PBEsol with spin–orbit coupling gives tetragonal Mo6VW (space group P4/mmm) a highest phonon energy of 36 meV.

PBEsol with spin–orbit coupling predicts that cubic Cr2Ta (space group Fd-3m) has a highest phonon energy of 52 meV.

r2SCAN predicts that YRh2Si2 (space group I4/mmm) has a highest phonon energy of 61 meV.

r2SCAN predicts that tetragonal NiPRh (space group P4/nmm) has a highest phonon energy of 60 meV.

r2SCAN gives hexagonal Ag2Ca6Rh (space group P-62m) a highest phonon energy of 29 meV.